Computed values

Formula & Symmetry & Method & Remark & Result \\
\hline
Sr2NI & R-3m, rhombohedral & r2SCAN+rVV10 and r2SCAN & - & band center of the strongest IR absorption 235 cm-1; IR intensity of the most intense mode 1866 km/mol; ΣI_IR 2489 km/mol; frequency of the highest polar LO mode 422 cm-1 \\
Ag8Ga6Sn & R-3 & r²SCAN & - & Re(ε) at 633 nm -25; ε2 at 633 nm 20 \\
Lu2BeO4 & Fddd, orthorhombic & r²SCAN & - & modulus of rigidity (G) 70 GPa; Young modulus 184 GPa \\
Mg2CrN3 & Cmc21 & r²SCAN & - & stiffness matrix element C44 89.1 GPa; stiffness matrix element C55 87.9 GPa; stiffness matrix element C66 55.2 GPa \\
Ba2NiSn3 & Fmmm, orthorhombic & r²SCAN & metallic, and in good metals electrons carry most of the heat & K/G 1.73; longitudinal speed of sound 3.58 km s⁻¹; shear wave velocity 2.05 km s⁻¹; average sound velocity 2.28 km s⁻¹; Debye temperature (ΘD) 213 K; minimum lattice thermal conductivity 0.42 W/(m·K) \\
V2MoO8 & Cm, monoclinic & r²SCAN & - & powder SHG coefficient 8.17 pm/V; maximum second-order NLO coefficient d for co-polarized fundamental and SH waves 13.2 pm/V; Miller's delta 0.077 pm/V \\
Zr4GaGe & I422, tetragonal & r²SCAN & metallic, and in good metals electrons carry most of the heat & K/G 1.54; longitudinal speed of sound 5.65 km s⁻¹; shear wave velocity 3.34 km s⁻¹; average sound velocity 3.70 km s⁻¹; Debye temperature (ΘD) 404 K; minimum lattice thermal conductivity 0.93 W/(m·K) \\
Pd2V3TeS6 & P-62m, hexagonal & r²SCAN & - & ρλ product along the least favorable axis 60.3 ×10⁻¹⁶ Ω m² \\